Formula; Symmetry; Method; Result
monoclinic MnAu₃In; P2₁/m, no. 11; DFT (r2SCAN); "principal component of the electric field gradient at the manganese site -1.13 ×10²¹ V/m²; (Vxx − Vyy)/Vzz at the Mn site 0.04; magnitude of the Mn quadrupole coupling constant 9.02 MHz; highest Mn NQR frequency 2.71 MHz; principal component of the electric field gradient at the indium site -1.08 ×10²¹ V/m²; (Vxx − Vyy)/Vzz at the In site 0.34"
Sr3Au9Ga2; Immm; DFT (r2SCAN); "principal component of the electric field gradient at the gallium site -7.38 ×10²¹ V/m²; (Vxx − Vyy)/Vzz at the Ga site 0.57; magnitude of the Ga quadrupole coupling constant 30.5 MHz; highest Ga NQR frequency 16.1 MHz"